Simulation summary

r2SCAN with HSE06 band edges run on orthorhombic Zr₂WO₄(PO₄)₂, substitutional aluminum impurity at the zirconium site (Al_Zr) (remark: further charges may be stable) finished: emission width at 300 K (electron capture at charge 0) = 0.87 eV
r2SCAN with HSE06 band edges run on monoclinic LiTiF₅ (C2/c), lithium vacancy defect (Vac_Li) (remark: further charges may be stable) finished: emission width at 300 K (electron capture at charge 0) = 1.05 eV
r2SCAN with HSE06 band edges run on fergusonite LuNbO₄ (C2/c), lutetium vacancy defect (Vac_Lu) (remark: further charges may be stable) finished: emission width at 300 K (electron capture at charge 0) = 0.82 eV
r2SCAN with HSE06 band edges run on Li4GeO4 (Cmcm), Fe on Li's site, site 8g at 0.15 0.27 0.25 finished: emission width at 300 K (electron capture at charge +2) = 0.72 eV
r2SCAN+rVV10 with HSE06 band edges run on triclinic TaI₂Cl₃ (P1̄), substitutional tungsten impurity at the tantalum site (W_Ta) finished: emission width at 300 K (electron capture at charge +1) = 0.28 eV
r2SCAN with HSE06 band edges run on monoclinic Sr₂Ti₃O₈ (C2/m), substitutional aluminum impurity at the titanium site (Al_Ti), Wyckoff site 2a, x = 0, y = 0, z = 0 finished: emission width at 300 K (electron capture at charge 0) = 0.81 eV
r2SCAN with HSE06 band edges run on SrSnO3 (Cmcm), Sn on Sr's site finished: emission width at 300 K (hole capture at charge 0) = 0.54 eV
r2SCAN with HSE06 band edges run on rhombohedral CaSi(BO₃)₂ (R3̄), oxygen vacancy defect (Vac_O) finished: emission width at 300 K (electron capture at charge +1) = 0.99 eV
r2SCAN with HSE06 band edges run on hexagonal YF₃ (P6₃/m), substitutional calcium impurity at the yttrium site (Ca_Y) (remark: further charges may be stable) finished: emission width at 300 K (electron capture at charge 0) = 1.03 eV
r2SCAN with HSE06 band edges run on tetragonal BaLa₂PtO₅ (P4/mbm), substitutional manganese impurity at the platinum site (Mn_Pt) finished: emission width at 300 K (electron capture at charge +1) = 0.51 eV
r2SCAN+rVV10 with HSE06 band edges run on tetragonal In₂Se₂S (I4₁md), substitutional holmium impurity at the indium site (Ho_In) finished: emission width at 300 K (hole capture at charge -2) = 0.44 eV
r2SCAN with HSE06 band edges run on rhombohedral Li₈TaNb₇O₂₄ (R3), substitutional titanium impurity at the niobium site (Ti_Nb), site 9b, x/a = 0.17, y/b = 0.83, z/c = 0.11 (remark: further charges may be stable) finished: emission width at 300 K (electron capture at charge 0) = 0.71 eV
r2SCAN with HSE06 band edges run on monoclinic Ga₂Si₂O₇ (P2₁/c), substitutional fluorine impurity at the oxygen site (F_O), atomic position 4e: 0.3, 0.51, 0.15 finished: emission width at 300 K (hole capture at charge 0) = 0.85 eV
r2SCAN with HSE06 band edges run on orthorhombic SrTeO₄ (Pbcn), substitutional chlorine impurity at the oxygen site (Cl_O), 8d site (0.21, 0.33, 0.13) (remark: further charges may be stable) finished: emission width at 300 K (hole capture at charge -1) = 0.66 eV
r2SCAN+rVV10 with HSE06 band edges run on trigonal CdZnSe₂ (P3m1), selenium-on-cadmium antisite (Se_Cd) (remark: further charges may be stable) finished: emission width at 300 K (electron capture at charge +1) = 0.38 eV
r2SCAN with HSE06 band edges run on monoclinic double perovskite Sr₂CaMoO₆, substitutional lithium impurity at the calcium site (Li_Ca) finished: emission width at 300 K (electron capture at charge 0) = 0.70 eV